Simulation summary

FeRh2Cd in P4/mmm by DFT-r2SCAN -> lowest E_f (antisite pair) 1.29 eV
tetragonal Al4Ra in No. 139 by DFT-r2SCAN -> lowest E_f (antisite pair) 4.19 eV
tetragonal Ru3Hf5 in No. 123 by DFT-r2SCAN -> lowest E_f (antisite pair) 1.68 eV
rhombohedral InScTe3 in No. 160, elements: metals by DFT-r2SCAN -> lowest E_f (antisite pair) 1.21 eV